Computed values

r2SCAN+rVV10 run on Cu5InO4 (P2/c) finished: unit cell volume = 1002 Å³, number of atoms in the cell = 80
GGA-PBE run on cobalt hafnium germanide (Co2HfGe2) (#57) finished: volume of the conventional unit cell (20 atoms) = 281.0 Å³, volume per atom = 14.05 Å³